Calculated properties

At the r2SCAN+SOC level, hole carriers in SrGa4O7 (space group C2/c, No. 15) shows a highest power factor normalised by the relaxation time at room temperature of 11 ×10¹⁰ W/(m K² s), a highest power factor normalised by the relaxation time at 600 K of 15 ×10¹⁰ W/(m K² s) and a highest power factor normalised by the relaxation time at 900 K of 16 ×10¹⁰ W/(m K² s).

According to r2SCAN+SOC, hole carriers in FeRuTe4 (space group P2/m, No. 10) (remark: The undoped crystal's own electrons and holes change the coefficient by 10 μV/K or more up to 10¹⁹ per cm³ at 600 K and up to 10²⁰ at 900 K, and the second set's often at heavier doping and lower temperature too. Those values hang on the gap, and on giving electrons and holes the same relaxation time. r2SCAN usually makes a gap too narrow) has a highest power factor normalised by the relaxation time at room temperature of 4.9 ×10¹⁰ W/(m K² s), a highest power factor normalised by the relaxation time at 600 K of 12 ×10¹⁰ W/(m K² s) and a highest power factor normalised by the relaxation time at 900 K of 22 ×10¹⁰ W/(m K² s).

According to HSE06+SOC, conduction-band electrons in AgZnInTe3 (space group Cm, No. 8) has a highest power factor normalised by the relaxation time at room temperature of 3.7 ×10¹⁰ W/(m K² s), a highest power factor normalised by the relaxation time at 600 K of 13 ×10¹⁰ W/(m K² s) and a highest power factor normalised by the relaxation time at 900 K of 26 ×10¹⁰ W/(m K² s).

According to HSE06+SOC, conduction-band electrons in ScIr3B4 (space group P6_3/m, No. 176) has a highest power factor normalised by the relaxation time at room temperature of 3.2 ×10¹⁰ W/(m K² s), a highest power factor normalised by the relaxation time at 600 K of 3.9 ×10¹⁰ W/(m K² s) and a highest power factor normalised by the relaxation time at 900 K of 2.2 ×10¹⁰ W/(m K² s).